DFT results

When ilmenite SnCdO3 (R-3) is calculated with PET-MAD-S 1.6 (machine-learned potential), the volume of the conventional unit cell (hexagonal axes) is 390.2 Å³ and the number of formula units Z is 6.

When NbCoO3 (R-3) is calculated with PET-OMat-S (machine-learned potential) (remark: not the ground state), the cell volume (hexagonal axes, Z = 6) is 347.0 Å³.

We ran PET-MAD-S 1.6 (machine-learned potential) on Cu2LaSi2 (I4/mmm) and found that its cell volume (Z = 2) is 169.0 Å³.

We ran PET-MAD-S 1.6 (machine-learned potential) on Al2AsSb (P-4m2) and found that its unit-cell volume is 104.6 Å³ and its number of formula units Z is 1.